DFT results

According to SCAN+rVV10, tetragonal Y$_4$AgZn [#123] has a cell volume V of 159.3 Å³, a number of atoms in the cell of 6 and a volume per atom of 26.56 Å³.
At the DFT (r2SCAN) level, orthorhombic AgCu$_2$AsTe$_4$ [#31] shows a unit cell volume of 448.1 Å³ and a number of formula units Z of 2.
According to SevenNet-l3i5 (machine-learned potential), trigonal Co$_2$PbGe$_2$ [#164] has a unit cell volume (5 atoms) of 84.11 Å³ and a volume per atom of 16.82 Å³.
According to rVV10, trigonal selenium [#152] has a unit cell volume (3 atoms) of 80.29 Å³.